First-principles data

compound & space group & system & method & remark & result \\
\hline
Fe$_{2}$Ni & P$\bar{3}$m1 & - & r²SCAN & - & plasma frequency ω$_{p}$ 7.01 eV; v$_{F}$,rms 4.63 ×10⁵ m/s; bulk resistivity × electron mean free path 6.64 ×10⁻¹⁶ Ω m²; lowest plasma frequency ω$_{p}$ 6.83 eV; highest plasma frequency ω$_{p}$ in any direction 7.37 eV; product of resistivity and electron mean free path along the most favourable axis 5.66 ×10⁻¹⁶ Ω m² \\
Eu$_{2}$Co$_{2}$O$_{2}$SeS & P3m1 & - & r²SCAN & - & plasma frequency ω$_{p}$ 0.58 eV; v$_{F}$,rms 0.82 ×10⁵ m/s; bulk resistivity × electron mean free path 155 ×10⁻¹⁶ Ω m²; lowest plasma frequency ω$_{p}$ 0.56 eV; highest plasma frequency ω$_{p}$ in any direction 0.62 eV; product of resistivity and electron mean free path along the most favourable axis 143 ×10⁻¹⁶ Ω m² \\
Li$_{5}$In$_{4}$(0001) & P$\bar{3}$m1 & outermost layer Li, subsurface In & r²SCAN & - & isotropic surface stress f (tensile positive) 0.3 N/m \\
V$_{3}$B$_{4}$ & Immm & no spin & r²SCAN & - & computed energy gap 0.00 eV \\
Y$_{4}$N$_{2}$SeS$_{2}$ & C2/m & - & r2SCAN with spin–orbit coupling & - & largest principal value of the undoped σ/τ tensor at 900 K 0.00026 ×10¹⁸ per Ω m s; σ/τ (no doping, second principal direction, T = 900 K) 0.00024 ×10¹⁸ per Ω m s; undoped conductivity-to-relaxation-time ratio in the third most conductive principal direction at 900 K 7.6e-05 ×10¹⁸ per Ω m s \\
Hf5IrGa2 & Fmmm & Sc substituting for Hf (6-fold site), 1 in 20 & r2SCAN+SOC & - & DOS within ~0.4 eV of E$_{F}$ 0.941 states/eV per atom \\
PbIr$_{2}$O$_{6}$ & P$\bar{3}$1m & - & r²SCAN & - & electric field gradient V$_{zz}$ at Pb -3.84 ×10²¹ V/m²; lead electric field gradient (EFG) asymmetry parameter 0.00; electric field gradient V$_{zz}$ at O -7.10 ×10²¹ V/m²; oxygen electric field gradient (EFG) asymmetry parameter 0.39; unsigned quadrupole coupling constant (QCC) of O 4.40 MHz; frequency of the uppermost O NQR line 1.28 MHz \\
PtNiCu$_{2}$Al$_{6}$ & P3m1 & - & GGA-PBEsol & - & DOS within ~0.2 eV of E$_{F}$ 0.188 states/eV per atom \\
Mg$_{4}$ZrZn$_{5}$ & P4/mmm & - & r²SCAN & - & Fermi-level density of states 0.31 per eV per atom \\
BaCu$_{3}$Pd$_{4}$O$_{12}$ & Im$\bar{3}$ & - & r2SCAN+U & - & N_5d(E$_{F}$) of Ba in states/(eV·Ba atom) 0.015; N_3d(E$_{F}$) of Cu in states/(eV·Cu atom) 0.19; N_4d(E$_{F}$) of Pd in states/(eV·Pd atom) 0.16; N_2p(E$_{F}$) of O in states/(eV·O atom) 0.19 \\
germanium selenide (001) grown on gadolinium niobate (010) & - & - & r2SCAN+rVV10 & - & W$_{sep}$ 0.37 J/m^2; minimum distance across the interface d$_{min}$ 2.68 Å; dipole-induced potential shift at the interface -0.12 eV \\
Ni$_{3}$Ga$_{2}$Al & P$\bar{3}$m1 & - & HSE & - & DOS within ~0.2 eV of E$_{F}$ 0.316 states/eV per atom \\
spinel manganese thiochromite(1 0 0) & - & outermost layer half a plane of Mn, subsurface 2 S, from the bulk band edges & HSE & - & surface ionization potential 6.88 eV \\
PdSnSe$_{2}$ & R$\bar{3}$m & - & HSE & without LO-TO splitting & highest phonon wavenumber at q = 0 (without LO–TO splitting) 163 cm⁻¹ \\
Sc$_{6}$CoP$_{2}$ & P$\bar{6}$2m & - & r²SCAN & - & Fermi-level density of states 0.51 per eV per atom \\
TlMoHCl$_{6}$ & P1 & - & r2SCAN+U+rVV10 & - & electric field gradient V$_{zz}$ at H 0.92 ×10²¹ V/m²; hydrogen electric field gradient (EFG) asymmetry parameter 0.10; unsigned quadrupole coupling constant (QCC) of H 0.064 MHz; frequency of the uppermost H NQR line 0.049 MHz \\
Sc$_{6}$PTe$_{3}$Se$_{2}$ & C2/m & - & r²SCAN & - & product of resistivity and electron mean free path along the least favourable axis 65.4 ×10⁻¹⁶ Ω m² \\
Ca$_{8}$Mn$_{15}$CoP$_{16}$(1 1 $\bar{1}$) & P1 & - & r²SCAN & may be polar & E$_{surf}$ 1.16 J/m^2 \\
LaPdGe & I4$_{1}$md & - & r²SCAN & - & ⟨V$_{Bader}$⟩(La) 22.6 Å³; ⟨V$_{Bader}$⟩(Pd) 23.9 Å³; ⟨V$_{Bader}$⟩(Ge) 23.0 Å³ \\
Rb4CuPu3O12 & P1 & - & r2SCAN+U & - & computed direct band gap 0.93 eV; computed SOC-corrected band gap 0.78 eV \\
SnSi$_{3}$CGe$_{3}$ & R3m & - & HSE & - & E$_{f}$ 0.22 eV/atom \\
P-3m1 Ag2BaS2(0001) on P2/c YTaO4(001), fit 2 & - & - & r2SCAN+rVV10 & - & W$_{sep}$ 0.514 J/m^2; minimum distance across the interface d$_{min}$ 2.36 Å; dipole-induced potential shift at the interface 0.246 eV \\
SrCuScSeS2 & Cmcm & - & HSE & - & ion-clamped dielectric constant 6.34; refractive index n 2.52; birefringence magnitude 0.276; below-gap reflectance 0.186; electronic polarizability 19.5 Å³ per formula unit \\
ZrTiCu & Imma & - & vdW-DF2 & - & computed energy gap 0.00 eV \\